Simulation summary

When Ga$_{2}$Te$_{2}$Se (space group Cc) is calculated with r²SCAN+rVV10 and r²SCAN, the 44 component of the elastic stiffness tensor in Voigt notation is 22.6 GPa, the 55 component of the elastic stiffness tensor in Voigt notation is 15.9 GPa, the 66 component of the elastic stiffness tensor in Voigt notation is 21.5 GPa, the 15 component of the elastic stiffness tensor in Voigt notation is -0.8 GPa, the 25 component of the elastic stiffness tensor in Voigt notation is -0.3 GPa and the 35 component of the elastic stiffness tensor in Voigt notation is -2.0 GPa. We ran r²SCAN on La2ScAl (space group P21/m) and found that its 44 component of the elastic stiffness tensor in Voigt notation is 31.4 GPa, its 55 component of the elastic stiffness tensor in Voigt notation is 17.1 GPa, its 66 component of the elastic stiffness tensor in Voigt notation is 25.5 GPa, its 15 component of the elastic stiffness tensor in Voigt notation is -3.1 GPa, its 25 component of the elastic stiffness tensor in Voigt notation is -2.3 GPa and its 35 component of the elastic stiffness tensor in Voigt notation is -4.1 GPa. We ran r²SCAN on TiPdPtZn (space group I$\bar{4}$m2) and found that its 11 component of the elastic stiffness tensor in Voigt notation is 232 GPa, its 12 component of the elastic stiffness tensor in Voigt notation is 177 GPa, its 13 component of the elastic stiffness tensor in Voigt notation is 158 GPa, its 33 component of the elastic stiffness tensor in Voigt notation is 280 GPa, its 44 component of the elastic stiffness tensor in Voigt notation is 91.0 GPa and its 66 component of the elastic stiffness tensor in Voigt notation is 130 GPa. When BaSeF (space group C2/m) is calculated with r²SCAN+rVV10, the 46 component of the elastic stiffness tensor in Voigt notation is -4.2 GPa. When Ti$_{2}$FeIr$_{2}$CuGa$_{2}$ (space group P$\bar{4}$m2) is calculated with r²SCAN, the 11 component of the elastic stiffness tensor in Voigt notation is 303 GPa, the 12 component of the elastic stiffness tensor in Voigt notation is 89.7 GPa, the 13 component of the elastic stiffness tensor in Voigt notation is 174 GPa, the 33 component of the elastic stiffness tensor in Voigt notation is 223 GPa, the 44 component of the elastic stiffness tensor in Voigt notation is 110 GPa and the 66 component of the elastic stiffness tensor in Voigt notation is 29.7 GPa. When BaNbO$_{3}$ (space group P6$_{3}$/mmc) is calculated with r²SCAN, the 11 component of the elastic stiffness tensor in Voigt notation is 210 GPa, the 12 component of the elastic stiffness tensor in Voigt notation is 78.6 GPa, the 13 component of the elastic stiffness tensor in Voigt notation is 82.9 GPa, the 33 component of the elastic stiffness tensor in Voigt notation is 294 GPa and the 44 component of the elastic stiffness tensor in Voigt notation is 50.1 GPa. We ran r²SCAN on BaGa$_{2}$Al$_{4}$ (space group Cmmm) and found that its 11 component of the elastic stiffness tensor in Voigt notation is 105 GPa, its 12 component of the elastic stiffness tensor in Voigt notation is 37.2 GPa, its 13 component of the elastic stiffness tensor in Voigt notation is 16.8 GPa, its 22 component of the elastic stiffness tensor in Voigt notation is 79.3 GPa, its 23 component of the elastic stiffness tensor in Voigt notation is 38.2 GPa and its 33 component of the elastic stiffness tensor in Voigt notation is 94.6 GPa. When C$_{18}$H$_{16}$CdN$_{14}$O$_{2}$ (space group P$\bar{1}$) is calculated with r²SCAN+rVV10, the 44 component of the elastic stiffness tensor in Voigt notation is 23.9 GPa, the 55 component of the elastic stiffness tensor in Voigt notation is 6.7 GPa, the 66 component of the elastic stiffness tensor in Voigt notation is 8.4 GPa, the 14 component of the elastic stiffness tensor in Voigt notation is 2.1 GPa, the 15 component of the elastic stiffness tensor in Voigt notation is -0.1 GPa and the 16 component of the elastic stiffness tensor in Voigt notation is -1.4 GPa. When CaFeSi$_{2}$O$_{6}$ hedenbergite is calculated with r²SCAN+U, the 46 component of the elastic stiffness tensor in Voigt notation is -7.2 GPa. When Mn$_{3}$Rh$_{4}$Ge (space group I4/mmm) is calculated with r²SCAN, the 11 component of the elastic stiffness tensor in Voigt notation is 317 GPa, the 12 component of the elastic stiffness tensor in Voigt notation is 108 GPa, the 13 component of the elastic stiffness tensor in Voigt notation is 133 GPa, the 33 component of the elastic stiffness tensor in Voigt notation is 287 GPa, the 44 component of the elastic stiffness tensor in Voigt notation is 106 GPa and the 66 component of the elastic stiffness tensor in Voigt notation is 76.6 GPa. When Rb$_{2}$Nb$_{3}$O$_{5}$Cl$_{7}$ (space group C2/c) is calculated with r²SCAN, the 11 component of the elastic stiffness tensor in Voigt notation is 36.9 GPa, the 12 component of the elastic stiffness tensor in Voigt notation is 14.9 GPa, the 13 component of the elastic stiffness tensor in Voigt notation is 14.8 GPa, the 22 component of the elastic stiffness tensor in Voigt notation is 105 GPa, the 23 component of the elastic stiffness tensor in Voigt notation is 40.6 GPa and the 33 component of the elastic stiffness tensor in Voigt notation is 71.5 GPa. We ran r²SCAN on La3CoIn3Si2 (space group P-62m) and found that its 11 component of the elastic stiffness tensor in Voigt notation is 115 GPa, its 12 component of the elastic stiffness tensor in Voigt notation is 40.7 GPa, its 13 component of the elastic stiffness tensor in Voigt notation is 49.5 GPa, its 33 component of the elastic stiffness tensor in Voigt notation is 132 GPa and its 44 component of the elastic stiffness tensor in Voigt notation is 64.1 GPa.